Simulation summary

Formula, Symmetry, Theory, Unit cell volume (Z = 4) [Å³]
Zr3GaC, Cmcm, r2SCAN, 356.4